Simulation summary

PdSiS3 (C2/m), antimony at the palladium position, 1 in every 6 substituted by r²SCAN+rVV10 (remark: doubtful) => total spin moment per cell 1 μ_B, maximum local spin moment 0.487 μ_B
AgCd2InS4 (I-42m) by r2SCAN meta-GGA => ε∞ (r2SCAN) 5.98
glassy tantalum gallium hafnium oxide (Ga/(Ta+Ga+Hf) = 0.17, Hf/(Ta+Ga+Hf) = 0.11) by r²SCAN+rVV10 (remark: a learned potential made the glass; this method failed its lab check; its conductivities tend to be low) => thermal conductivity at room temperature from Allen-Feldman theory 0.690 W/m-K, 300 K thermal diffusivity 0.308 mm²/s
LiAg2IrCl8 (P2/m) by HSE06 hybrid DFT => maximum absolute site-projected moment within Ag spheres 0.32 μ_B, maximum absolute site-projected moment within Ir spheres 0.24 μ_B, maximum absolute site-projected moment within Cl spheres 0.23 μ_B